Computed values

r²SCAN+rVV10 gives RbLi2PuBr6 (space group R3, rhombohedral) a DOS effective mass md* of the conduction band of 12 mₑ, an effective density of states in the conduction band at 300 K of 1.1e+21 cm^-3, an energy difference from the first conduction band to the next with the same spin of 0.05 eV, a separation between the spin-up and spin-down conduction band minima of 1.68 eV, a valence-band density-of-states effective mass of 23 mₑ and a hole effective density of states (Nv) at 300 K of 2.7e+21 cm^-3.